Calculated properties

DFT-r2SCAN run on orthorhombic ZrCu2P2 [Cmcm, No. 63] finished: electronic density of states at the Fermi level N(EF) = 0.26 per eV per atom
r²SCAN+rVV10 run on P-3m1 CaZn2P2(0001) on R-3m TlBiS2(0001) finished: work of separation W_sep = 0.33 J m-2, minimum interfacial distance = 2.77 Å, interface dipole = 0.63 eV
r²SCAN+rVV10 run on rock-salt InTe (111) on top of grossite CaAl4O7 (110) finished: minimum interfacial distance = 2.17 Å, interface dipole = 0.39 eV
DD-RSH-CAM run on orthorhombic Fr2Rb6Te3Se [Fmm2, No. 42] finished: computed band gap = 3.42 eV
r²SCAN shifted to the HSE06 gap run on KCe2N3 [P63/mmc] finished: static refractive index n(0) = 2.67, electronic part of the relative permittivity (εel) = 7.11, n at 589 nm = 2.98, long-wavelength Δn = 0.343, birefringence Δn at 589 nm = 0.453, photon energy at which the direct absorption coefficient reaches 1 μm⁻¹ = 2.60 eV
r²SCAN+rVV10 run on hexagonal Na3CoAu2Sn3 [P-62m, No. 189] finished: formation energy = -0.20 eV per atom
DFT-PBEsol run on BaCuAgVS4 [C2] (remark: doubtful: the cell and its end members may not have kept one structure) finished: mixing enthalpy with respect to I222 BaAg2VS4 and I222 BaCu2VS4 = -3.149 meV/atom
r²SCAN+rVV10 run on TlPS4 [I-4] finished: volume per atom = 24.7 Å³ per atom
r²SCAN with HSE06 band edges run on cubic Ca3In2Si3O12 [Ia-3d, No. 230], vacant indium site (Va(In)) finished: number of unpaired electrons in the -2 charge state = 1, number of unpaired electrons in the -3 charge state = 0.00
r²SCAN+rVV10 run on cubic RbF (100) on top of tetragonal BaTe3 (100), fit 2 finished: work of separation W_sep = 0.143 J m-2, minimum interfacial distance = 3.24 Å, interface dipole = -0.349 eV
r²SCAN + spin-orbit coupling run on Cu2CdGeTe3Se [Cm], electrons (remark: The undoped crystal's own electrons and holes change the coefficient by 10 μV/K or more up to 10¹⁹ per cm³ at 300 K, up to 10¹⁹ at 600 K and up to 10²⁰ at 900 K, and the second set's often at heavier doping and lower temperature too. Those values hang on the gap, and on giving electrons and holes the same relaxation time. r2SCAN usually makes a gap too narrow. HSE06 gives these bands a gap of 0.52 eV) finished: S (900 K, doping 1e+18 cm⁻³) = -43 μV K⁻¹, S (900 K, doping 1e+19 cm⁻³) = -68 μV K⁻¹, S (900 K, doping 1e+20 cm⁻³) = -132 μV K⁻¹
r²SCAN+D3(BJ) run on trigonal VMoSSe3 [P3m1, No. 156] finished: volume per atom = 19.7 Å³ per atom
DFT-r2SCAN run on trigonal Zn2PdF6 [P-31m, No. 162], at T = 300 K finished: phonon frequency below which 50% of the heat is carried = 55 cm^-1, phonon frequency below which 90% of the heat is carried = 150 cm^-1
PBEsol+D3 run on tetragonal SrMg2Bi2 [I4/mmm, No. 139] (remark: without LO-TO splitting) finished: highest-frequency Γ mode without LO–TO splitting = 265 cm^-1
DFT-r2SCAN run on CdHgSTe [R3m] finished: computed band gap = 0.00 eV
DFT-r2SCAN run on Y2CrAuC [P4/mmm] finished: interband contribution to ε2 at 3 eV = 9.0, interband contribution to ε2 at 5 eV = 7.0
DFT-PBEsol run on tetragonal LiTa12O12 [P4/mmm, No. 123] finished: magnetization M = 0.00 μ_B/atom
DFT-r2SCAN run on hexagonal MgV4GaC2 [P-6m2, No. 187] finished: resistivity × MFP, worst axis = 61.7 ×10⁻¹⁶ Ω m²
dielectric-dependent PBE0 run on amorphous Zr0.7Ti0.3O1.71N0.19 on a 4H-SiC substrate (remark: a learned potential made the glass) finished: computed dielectric film band gap (Eg) = 4.453 eV
r²SCAN+rVV10 run on triclinic C12H14N6Ni [P-1, No. 2] finished: m*h,b = 1.7 m_e, hole effective mass mh* at 2° from the (100) normal = 24 m_e
DFT-HSE06 run on tetragonal CoNi4Fe3 [I4/mmm, No. 139], same cell size and shape as CoPt4Fe3 finished: maximum site-projected spin moment = 3.662 μB
r²SCAN with HSE06 band edges run on orthorhombic Ca3MgO4 [Cmmm, No. 65], lithium dopant on a magnesium site (Li(Mg)) (remark: further charges may be stable) finished: zero-phonon transition energy for electron capture by the q = 0 defect = 4.81 eV, Franck–Condon relaxation energy on electron trapping by the 0 charge state = 1.05 eV, mean phonon energy of the q → q − 1 electron-capture transition with q = 0 = 55 meV, lower-bound Huang-Rhys factor for capture of an electron by the defect with charge 0 = 19.2, classical barrier for nonradiative electron capture in the 0 charge state = 3.35 eV, free-to-bound emission peak (radiative electron capture, initial q = 0) = 3.75 eV
DFT-r2SCAN run on tetragonal Ir2CrAl [P4/mmm, No. 123] finished: volume per atom = 13.6 Å³ per atom
r²SCAN and r²SCAN+rVV10 run on CIPS (CuInP2S6) [Cc, No. 9] (remark: signs depend on the cell's orientation) finished: purely electronic Pockels coefficient r33 = 1.50 pm/V, purely electronic Pockels coefficient r31 = 0.09 pm/V, purely electronic Pockels coefficient r53 = 0.05 pm/V, purely electronic Pockels coefficient r51 = 0.35 pm/V, purely electronic Pockels coefficient r42 = 0.39 pm/V, purely electronic Pockels coefficient r23 = 0.25 pm/V